DFT results

We ran MS0 on Hf2CrIn in Cmmm and found that its conventional cell volume (Z = 2) is 149.5 Å³.